According to DFT (PBEsol), Ni₃Co₃Mg₂C₂ (P-4m2, no. 115) has a unit cell volume of 105.2 Å³ and a number of atoms in the cell of 10.
At the hybrid DFT (HSE06) level, RuNi₃Nb₈ (C2/m, no. 12) shows a cell volume V of 374.0 Å³ and a number of formula units Z of 2.
According to DFT (r2SCAN), Ta₂CdO₆ (C2/m, no. 12) has a cell volume V of 241.8 Å³ and a number of atoms in the cell of 18.
According to hybrid DFT (HSE06), Cs3RbTlBr5 (P1) has a unit cell volume (10 atoms) of 461.7 Å³.
At the DFT (r2SCAN) level, Ni₂PtPdGe₂ (P4mm, no. 99) shows a cell volume V of 81.24 Å³ and a number of formula units Z of 1.
At the DFT (r2SCAN) level, L12 Ir₃Ti shows a cell volume of 57.08 Å³ and a number of atoms in the cell of 4.
At the hybrid DFT (HSE06) level, Mo₂VHf₂ (R-3m, no. 166) shows a cell volume V (hexagonal axes) of 260.0 Å³ and a number of formula units Z of 3.
According to DFT (PBE), CuIr₃Na₂B₄ (C2, no. 5) has a unit-cell volume (20 atoms) of 282.8 Å³ and a volume per atom of 14.14 Å³.
At the PET-OMat-S (machine-learned potential) level, Mo₅AlTiTa (I4mm, no. 107) shows a conventional cell volume of 255.8 Å³, a number of atoms in the cell of 16 and a volume per atom of 15.99 Å³.
At the rVV10 level, AlIn₃PSb₃ (Amm2, no. 38) shows a volume of the conventional unit cell of 522.7 Å³, a number of formula units Z of 2 and a volume per atom of 32.67 Å³.
At the hybrid DFT (HSE06) level, Cs2PbZn2Se3S (Cm) shows a unit-cell volume (Z = 2) of 550.8 Å³.
At the r2SCAN+rVV10 level, CuLa₄P₄O (Cm, no. 8) shows a volume of the unit cell (160 atoms) of 3704 Å³ and a volume per atom of 23.15 Å³.